First-principles data

crystal; symmetry; method; result
TiNb3V; P21/m; r²SCAN; "cell volume V 171.0 Å³; number of atoms in the cell 10"
ordered Ba0.5Sr0.5TiO3; P4mm; PET-MAD-S 1.6+D3(BJ) (machine-learned potential); unit cell volume (10 atoms) 122.7 Å³
Cu2HgSnTe4; Aem2; BEEF-vdW; "unit cell volume 1030 Å³; number of atoms in the cell 32; volume per atom 32.20 Å³"
LaCoC2; Cc; r²SCAN; "unit cell volume 216.0 Å³; number of formula units Z 4"
ZnAlGaSe4; Imma; vdW-DF; cell volume V (Z = 4) 677.1 Å³
YScIn2N4; C2/m; r²SCAN+D3(BJ)-ATM; unit cell volume (16 atoms) 203.5 Å³
In3O4; Fd-3m; HSE; "unit cell volume (56 atoms) 791.3 Å³; volume per atom 14.13 Å³"
B3As2Sb; P3m1; GGA-PBEsol; "unit cell volume 90.40 Å³; number of formula units Z 1"
Ni2CuAl2; P3m1; GGA-PBEsol; "unit cell volume 130.5 Å³; number of atoms in the cell 10"
CaNi2F6; C2/m; GGA-PBEsol; "unit cell volume 226.0 Å³; number of formula units Z 2"
In2PAs; Pca2_1; PET-MAD-S 1.6 (machine-learned potential); "unit cell volume 397.8 Å³; number of formula units Z 4"
SnC3O8; C2; GGA-PBEsol; unit cell volume (24 atoms) 226.5 Å³